formula & space group & method & result \\
\hline
orthorhombic Mn3Ir4Ga & Pmmm, No. 47 & DFT-r2SCAN & states at Fermi level with spin-orbit coupling 0.49 per eV per atom \\
trigonal Y2Pd3PtAl2 & P3m1, No. 156 & DFT-r2SCAN & states at Fermi level with spin-orbit coupling 0.52 per eV per atom \\
tetragonal LaIr2Zn9 & I41/amd, No. 141 & DFT-r2SCAN & states at Fermi level with spin-orbit coupling 0.44 per eV per atom; cohesive energy with spin-orbit coupling 2.84 eV/atom \\
hexagonal MgPtIn & P-62m, No. 189 & DFT-r2SCAN & states at Fermi level with spin-orbit coupling 0.32 per eV per atom \\
monoclinic Ba6BiSe2At3 & C2/m, No. 12 & r2SCAN+rVV10 & states at Fermi level with spin-orbit coupling 0.44 per eV per atom \\
monoclinic NbFePt4 & C2/m, No. 12 & DFT-r2SCAN & states at Fermi level with spin-orbit coupling 0.57 per eV per atom; cohesive energy with spin-orbit coupling 5.75 eV/atom \\
trigonal Bi3Te2Se & P-3m1, No. 164 & r2SCAN+rVV10 & states at Fermi level with spin-orbit coupling 0.04 per eV per atom \\
orthorhombic Y3Os4Si12 & Cmce, No. 64 & DFT-r2SCAN & states at Fermi level with spin-orbit coupling 0.20 per eV per atom; cohesive energy with spin-orbit coupling 5.80 eV/atom \\
tetragonal Ti2VAuC & P4/mmm, No. 123 & DFT-r2SCAN & states at Fermi level with spin-orbit coupling 0.47 per eV per atom \\
monoclinic CaAuAl & P21/m, No. 11 & DFT-r2SCAN & states at Fermi level with spin-orbit coupling 0.48 per eV per atom \\
tetragonal Y3Ir5B2 & P4/mbm, No. 127 & DFT-r2SCAN & states at Fermi level with spin-orbit coupling 0.24 per eV per atom; cohesive energy with spin-orbit coupling 6.43 eV/atom \\
tetragonal CoPtSn4 & P4/mmm, No. 123 & DFT-r2SCAN & states at Fermi level with spin-orbit coupling 0.27 per eV per atom \\